First-principles data

V₇Mn₈Si in Pm3̄m, no. 221
functional: r2SCAN, under hydrostatic pressure
hydrostatic bulk modulus: 95 GPa